Calculated properties

r²SCAN run on Sc2Fe3Ru (space group P63/mmc) finished: lowest optical phonon frequency at Γ = 114 cm-1, ω_max(Γ) without LO-TO splitting = 315 cm-1
r2SCAN+rVV10 run on Rb2NiAs2 (space group Cmcm) finished: lowest optical phonon frequency at Γ = 54 cm-1, frequency of the highest optical mode at the Γ point (LO–TO splitting included) = 332 cm-1
r²SCAN run on titanium(II) sulfide (TiS) (space group P-6m2) finished: lowest optical phonon frequency at Γ = 323 cm-1, ω_max(Γ) without LO-TO splitting = 377 cm-1
r²SCAN run on Sc3Tc (space group P63/mmc) finished: lowest optical phonon frequency at Γ = -97 cm-1, ω_max(Γ) without LO-TO splitting = 296 cm-1
r2SCAN+rVV10 run on chalcopyrite zinc silicon arsenide finished: lowest optical phonon frequency at Γ = 79 cm-1, frequency of the highest optical mode at the Γ point (LO–TO splitting included) = 412 cm-1